* GaPdLa [P6̄2m]: DFT (r2SCAN) energy above hull (E_hull) 16 meV per atom, cohesive energy 4.50 eV per atom, total density of states (TDOS) at EF 0.71 per eV per atom, band-structure Sommerfeld coefficient γ_band 5.04 mJ/(mol K²), ρ 8.04 g/cm3
* HfPtNi2 [P4/mmm], on the lattice of HfPtPd2: PBEsol+DMFT electronic heat capacity coefficient 3.728 mJ/(mol K²)